Calculated properties

At the DFT (r2SCAN) level, CaMg2As2 in P-3m1 (at 300 K) shows a phonon frequency below which 50% of the heat is carried of 81 1/cm and a phonon frequency below which 90% of the heat is carried of 140 1/cm.